DFT results

Compound & Symmetry & Theory & Result \\
\hline
tetragonal manganese gallium germanide Mn2GaGe & I4mm & r2SCAN meta-GGA & worst-axis resistivity scaling figure of merit ρ0 × λ 148 ×10⁻¹⁶ Ω m²; degree of spin polarization of the current 10 % \\
orthorhombic rhodium selenide Rh2Se & Cmcm & r2SCAN+rVV10 & worst-axis resistivity scaling figure of merit ρ0 × λ 242 ×10⁻¹⁶ Ω m² \\
orthorhombic intermetallic Ti3Ir2Cu & Cmmm & r2SCAN meta-GGA & worst-axis resistivity scaling figure of merit ρ0 × λ 22.5 ×10⁻¹⁶ Ω m² \\
orthorhombic intermetallic Ba2Ag5GaAl4 & Amm2 & r2SCAN meta-GGA & worst-axis resistivity scaling figure of merit ρ0 × λ 31.7 ×10⁻¹⁶ Ω m² \\
tetragonal silver gold germanide Ag3Au4Ge & I4/mmm & r2SCAN meta-GGA & worst-axis resistivity scaling figure of merit ρ0 × λ 17.5 ×10⁻¹⁶ Ω m² \\
Pd7AgGe2 & I4/mmm & r2SCAN meta-GGA & worst-axis resistivity scaling figure of merit ρ0 × λ 17.2 ×10⁻¹⁶ Ω m² \\
hexagonal intermetallic Y3Mg3Ir2Ga & P-62m & r2SCAN meta-GGA & worst-axis resistivity scaling figure of merit ρ0 × λ 33.1 ×10⁻¹⁶ Ω m² \\
monoclinic intermetallic Co3Ir2 & C2/m & r2SCAN meta-GGA & worst-axis resistivity scaling figure of merit ρ0 × λ 8.05 ×10⁻¹⁶ Ω m²; degree of spin polarization of the current -17 % \\